Simulation summary

With r2SCAN, we obtain for monoclinic Sr₂AgScO₄ (P2₁/c) a static permittivity that screens a point charge of 16.6.
Calculations on monoclinic Li₇VAs₄ (C2/c) with r2SCAN yield a static permittivity that screens a point charge of 13.1.